DFT results

Q: What does r2SCAN meta-GGA give for Co3Pt2 (Fdd2)?
A: The net magnetization is 1.38 μB/atom.

Task: estimate the RPA+ on HSE06's orbitals result for a Schottky defect in LiBr (rock-salt).
Answer: energy of formation as dissociated, fully charged defects 1.32 eV

Q: What does r2SCAN+U+rVV10 give for Rb2MoI2Cl4 (I4/mmm)?
A: The maximum integrated spin magnetization within an atomic sphere is 1.43 μB.

Task: estimate the r2SCAN+rVV10 result for InGaP2(100) [zincblende (110)]/V2MoO8(010).
Answer: shortest film–substrate distance 1.63 Å

Q: What does DFT-LDA give for Li3CeBi2 (P-3m1)?
A: The net magnetization is 0.16 μB/atom.

Q: What does r2SCAN meta-GGA give for V6NiGe (Pm-3)?
A: The average volume per atom is 12.9 Å³ per atom.

Q: What does r2SCAN meta-GGA give for Pb4Cu(SO4)2(OH)6 (P-1)?
A: The energy above hull (E_hull) is 0.0 meV atom⁻¹, the E_coh per atom is 4.09 eV per atom, the density ρ is 5.96 g/cm^3 and the heat of formation with spin-orbit effects included is -1.265 eV per atom.
When Pb4Cu(SO4)2(OH)6 (P-1) is measured, the density is 5.98 g/cm³ (chenite, single crystal, measured specific gravity).

Task: estimate the perturbation theory (r2SCAN) result for In2S3 (I4_1/amd) (temperature: 900, bands: hse06, carriers: holes, doping: 19).
Answer: high-frequency dielectric constant used as input to AMSET 6.3